Simulation summary

hybrid DFT (HSE06) predicts that Cs2Rb2HgSb2 in R-3m (+2% biaxial strain in the (0001) plane, other dimensions held) has a conduction-band effective mass of 0.27 m_0.